First-principles data

According to r2SCAN, monoclinic Zr$_2$NiP(111) [P2$_1$/m] (spin-paired calculation) has a surface energy σ of 1.74 J m⁻².
At the r2SCAN level, the (211) surface of Y3Au3Sb4 [I-43d] (remark: may be polar) shows a surface energy σ of 0.97 J m⁻².
At the r²SCAN+rVV10 level, the (210) surface of ThWSi2 [Pnma] shows a surface energy σ of 1.76 J m⁻².
According to r2SCAN, monoclinic NaCu$_7$Ga$_8$O$_{16}$(20$\bar{1}$) [C2/m] has a surface energy σ of 0.80 J m⁻².